When NaLiHg2Cl6 (Pmc21) is calculated with r2SCAN+rVV10, the crystal density is 4.45 g cm⁻³, the energy relative to the most stable decomposition products is 40 meV per atom and the cohesion energy is 2.53 eV per atom.

When Ca2TiRuO6 (P21/c) is calculated with r2SCAN, the volume per atom is 11 Å3/atom.

When L12 Ni3Si is calculated with PBEsol, the min. optical phonon freq. at Γ (imag. as negative) is 208.7 1/cm.

We ran DD-r2SCANH with spin-orbit coupling on LaAcBr6 (P-6) and found that its calculated E_gap is 5.7 eV.